First-principles data

Formula, Space group, Theory, Result
lithium mercury aluminum selenide (LiHg₂AlSe₄), I4̄, SevenNet-l3i5 (machine-learned potential), unit cell volume 432.4 Å³; number of formula units Z 2; volume per atom 27.03 Å³
MoWS4, P-6m2, rev-vdW-DF2, cell volume 107.5 Å³; number of formula units Z 1; volume per atom 17.91 Å³